DFT results

Within r2SCAN meta-GGA, Ti3CuAl2N (titanium copper aluminum nitride) (Fd-3m) is found to have a shortest Ti–N distance of 2.11 angstrom and a shortest Cu–Al distance of 2.47 angstrom.